First-principles data

[r2SCAN] Ca2Pd6Ga in C2/m, +2% uniaxial strain along [100]: longest distance from Pd to its first shell of neighbours = 3.222 Å, mean transverse strain = -0.670 %